According to r²SCAN, a (10-10) slab of C36 HfZn2 (space group P6_3/mmc) (outermost layer Hf4Zn2, subsurface 2 Zn) has a work function of 3.74 eV.

At the r2SCAN+U level, Fe2MoO4 (space group C2/m) (calculated at 600 K) shows a median free path (heat carriers) of 39 nm, a median speed (heat carriers) of 3.1 km/s and a median lifetime (heat carriers) of 9.7 ps.

At the r2SCAN+rVV10 level, TlCa2BiCl8 (space group P2/m) shows an electron density of states mass of 3.3 m_e, an effective density of conduction states at 300 K of 1.5e+20 per cm³, a distance to the next conduction band of 0.25 eV, a hole mass of 1.5 m_e, a hole density of states mass of 2.4 m_e and an effective density of valence states at 300 K of 9.5e+19 per cm³.

According to r²SCAN, CsMgInF6 (space group Imma) has a hole mass (along a) of 4.5 m_e, a hole mass (along b) of 21 m_e and a hole mass (along c) of 23 m_e.

At the r2SCAN+rVV10 level, NaLiTe (space group Pnma) (calculated at 300 K) shows a frequency below which heat is carried (50%) of 43 cm-1 and a frequency below which heat is carried (90%) of 84 cm-1.

At the r2SCAN+rVV10 level, cubic FeCo (110) deposited on tetragonal SrTiN2 (001) (remark: this method failed a lab check: work of separation) shows a work of separation of 1.21 J/m².

At the r2SCAN with HSE06 band edges level, the InGaAs2 (110)/Zr5Si3 interface (remark: this method failed a lab check: a barrier's change between two contacts on one III–V crystal; this method failed a lab check: a barrier's change between two nitrides or other such compounds on Si or Ge) shows an electron barrier of -0.383 eV and a hole barrier of 0.902 eV.

At the RS-DDH level, Zn2GaPN4 (space group I-4) shows a calculated smallest direct gap of 4.588 eV.

At the r2SCAN+rVV10 level, Y6As5 (space group C2/m) shows a mean Bader basin volume (Y) of 18.8 Å³ and a mean Bader basin volume (As) of 34.0 Å³.

According to r²SCAN, a (110)-oriented film of LaSb (ca. 15 Å thick, outermost lanthanum exchanged for yttrium) (remark: doubtful) has a work function of 3.80 eV.

According to r²SCAN, TaNiGa (space group P63/mmc) has a net moment of 0.00 μB per atom.

At the r2SCAN+rVV10 level, Cu(001) on Ta2C(01−12) (anti-CdI2 structure) shows a work of separation of 3.54 J/m², a work of adhesion (at most twice the metal's surface energy) of 3.54 J/m², a contact angle of 41.2 degrees and a spacing of 1.73 Å.

According to r2SCAN with HSE06 band edges, an O monovacancy (VO) in ordered Sr0.75Ca0.25O (space group Cmmm) (4i Wyckoff site with reduced coordinates (0, 0.26, 0)) (remark: further charges may be stable) has a zero phonon line (electron capture at charge +2) of 2.49 eV, a relaxation energy (electron capture at charge +2) of 0.81 eV, a mean phonon energy (electron capture at charge +2) of 44 meV, a lower bound on the Huang Rhys factor (electron capture at charge +2) of 18.4, a classical barrier to nonradiative capture (electron capture at charge +2) of 0.88 eV and an emission peak if radiative (electron capture at charge +2) of 1.68 eV.

At the HSE06 level, Sr2MgAl (space group R3m) (with the lattice vectors of Sr2MgZn) shows a calculated band gap of 0.00 eV.

At the MACE-MPA-0 (machine-learned potential) level, Ru2CoNiAl4 (space group P4/mmm) shows a bulk modulus of 180 GPa.

At the r²SCAN level, the 99Ru Mössbauer spectrum of Ni2RuIr (space group Cm) shows an isomer shift against Ru metal (Ru) of -0.01 mm/s, a quadrupole coupling (Ru) of -0.12 mm/s, a field gradient Vzz (Ru) of -1.54 ×10²¹ V/m² and a field gradient's asymmetry (Ru) of 0.61.